DFT results

Task: estimate the vdW-DF2 result for ZrTiSe4 (space group P2/m).
Answer: volume of the unit cell 161.3 Å³ and number of atoms in the cell 6

Q: What does AM05 give for α-Sr?
A: The unit cell volume (4 atoms) is 213.2 Å³.

Task: estimate the r2SCAN+rVV10 result for Ti5CuNi2 (space group Imm2, orthorhombic).
Answer: unit-cell volume 225.8 Å³, number of atoms in the cell 16 and volume per atom 14.11 Å³

Q: What does HSE06 give for Mg14CdZnO16 (space group I4/mmm)?
A: The cell volume is 613.8 Å³ and the number of formula units Z is 2.